* Ni3Cu (space group #194): r2SCAN magnetic moment per atom 0.43 μB per atom
* Si5B24 (space group #1): r2SCAN+rVV10 magnetic moment per atom 0.00 μB per atom
* Li2HgGeSe4 (space group #111): r2SCAN magnetic moment per atom 0.00 μB per atom
* NpFe2Ge2 (space group #12): r2SCAN magnetic moment per atom 0.00 μB per atom
* KVF2Cl2 (space group P4/mmm): r2SCAN-L magnetic moment per atom 0.33 μB per atom
* Sc8As6Se (space group Fm-3m): r2SCAN magnetic moment per atom 0.00 μB per atom
* LiAgF6 (space group #163): r2SCAN+rVV10 magnetic moment per atom 0.00 μB per atom
* TiVGeN (space group #164): r2SCAN magnetic moment per atom 0.00 μB per atom
* Mn2CoRh (space group #44): r2SCAN magnetic moment per atom 0.00 μB per atom
* CaCoNp2N4 (space group #63): r2SCAN magnetic moment per atom 0.38 μB per atom
* Sr2RhIr (space group #8): r2SCAN+rVV10 magnetic moment per atom 0.00 μB per atom
* NiCu3 (space group #65): r2SCAN magnetic moment per atom 0.08 μB per atom
* C10H18Cl4CoN2O2 (space group #2): r2SCAN+rVV10 magnetic moment per atom 0.08 μB per atom
* BaMgFeF7 (space group #14): r2SCAN+U magnetic moment per atom 0.00 μB per atom
* Gadox (Gd2O2S): r2SCAN+SOC magnetic moment per atom 2.79 μB per atom
* NaAgBiCl6 (space group #15): r2SCAN+rVV10 magnetic moment per atom 0.00 μB per atom
* CrWN2 (space group #8), -1.5% biaxial strain in the (001) plane: LDA magnetic moment per atom 0.00 μB per atom
* Cu2HgSnSe3S (space group #8): r2SCAN+rVV10 magnetic moment per atom 0.00 μB per atom
* Sr4TiMo3O12 (space group P2/m): r2SCAN+U magnetic moment per atom 0.00 μB per atom
* BaMg2Te3 (space group Cmcm): r2SCAN magnetic moment per atom 0.00 μB per atom
* TaCoRhCu (space group Pmmm): r2SCAN magnetic moment per atom 0.00 μB per atom
* NiCo4Ge2 (space group #166), +0.75% biaxial strain in the (0001) plane: PBEsol magnetic moment per atom 0.28 μB per atom
* Ti12PtSn3 (space group #47): r2SCAN magnetic moment per atom 0.06 μB per atom
* Pt14CuGe (space group #10): r2SCAN magnetic moment per atom 0.00 μB per atom
* Pt3Ni2In (space group #123), on the lattice of Pt3Ni2Au: MS0 magnetic moment per atom 0.45 μB per atom
* V2BeB5 (space group Cm): r2SCAN magnetic moment per atom 0.00 μB per atom
* Zr3Te (space group I-4): r2SCAN magnetic moment per atom 0.00 μB per atom
* La5NiGa2 (space group #55): r2SCAN magnetic moment per atom 0.00 μB per atom
* CuTiSe2 (space group #8): r2SCAN (remark: the magnetic order is undecided) magnetic moment per atom 0.00 μB per atom
* ScMnRuSi2 (space group #119): r2SCAN magnetic moment per atom 0.57 μB per atom
* Eu2NiPdGa4 (space group #38): r2SCAN magnetic moment per atom 1.77 μB per atom
* K3InPa2Te6 (space group #12): r2SCAN+rVV10 magnetic moment per atom 0.00 μB per atom